{"formula": "Mg2Ag6B", "sg": "Fm-3m, #225", "xc": "DFT-HSE06", "lowest optical phonon at the zone centre (negative if imaginary) [cm⁻¹]": 61.92}
{"formula": "Sr4In6O12Te", "sg": "I-43m, #217", "xc": "DFT-HSE06", "lowest optical phonon at the zone centre (negative if imaginary) [cm⁻¹]": 42.82}
{"formula": "LiNbO3-type LiTaO3", "xc": "DFT-r2SCAN", "lowest optical phonon at the zone centre (negative if imaginary) [cm⁻¹]": 144.8, "mean electronic relative permittivity": 4.628, "long-wavelength refractive index (mean over directions)": 2.151, "birefringence (extraordinary less ordinary index)": 0.009, "measured": "electronic permittivity 4.527 (single crystal, along c, 300 K, polarized infrared reflectivity), refractive index 2.176 (trigonal, at 633 nm), size of the birefringence 0.002 (stoichiometric composition)"}
{"formula": "Mg2Y2ZnAu3", "sg": "I4mm", "xc": "PET-MAD-S 1.6 (machine-learned potential)", "lowest optical phonon at the zone centre (negative if imaginary) [cm⁻¹]": 33.88}
{"formula": "Ba2MgCdZn2Se6", "sg": "C2/m", "xc": "DFT-r2SCAN", "lowest optical phonon at the zone centre (negative if imaginary) [cm⁻¹]": 40.05, "mean electronic relative permittivity": 6.025, "long-wavelength refractive index (mean over directions)": 2.455}
{"formula": "MoP2", "sg": "Cmc2_1, #36", "xc": "DFT-PBEsol", "lowest optical phonon at the zone centre (negative if imaginary) [cm⁻¹]": 217.2}
{"formula": "Cs2K3NaH4Cl2", "sg": "C2, #5", "xc": "DFT-r2SCAN", "lowest optical phonon at the zone centre (negative if imaginary) [cm⁻¹]": 38.39, "mean electronic relative permittivity": 2.339, "long-wavelength refractive index (mean over directions)": 1.530}
{"formula": "Al3BN4", "sg": "P-43m, #215", "xc": "SOGGA", "lowest optical phonon at the zone centre (negative if imaginary) [cm⁻¹]": 328.3}